tetragonal K2MgH4 [I4/mmm], K-site Sm by r2SCAN with HSE06 band edges -> unpaired electrons outside 4f shells (charge +2) 0.00, unpaired electrons outside 4f shells (charge +1) 1, unpaired electrons outside 4f shells (charge 0) 2
orthorhombic Pd(IO3)2 [Pbca], Pd-site Nd by r2SCAN+rVV10 with HSE06 band edges (remark: further charges may be stable) -> unpaired electrons outside 4f shells (charge +1) 0.00, unpaired electrons outside 4f shells (charge 0) 1
tetragonal DyNbO4 [I4_1/a], Dy-site Mg by r2SCAN with HSE06 band edges -> unpaired electrons outside 4f shells (charge +2) 1, unpaired electrons outside 4f shells (charge +1) 0.00, unpaired electrons outside 4f shells (charge -1) 0.00
dolomite-type BaTi(BO3)2, Ba-site Sm by r2SCAN with HSE06 band edges (remark: further charges may be stable; The perfect crystal gains by a distortion that a defect or a carrier set off in another calculation, so it is probably unstable at 0 K, and these numbers are for the undistorted form) -> unpaired electrons outside 4f shells (charge +1) 0.00, unpaired electrons outside 4f shells (charge 0) 1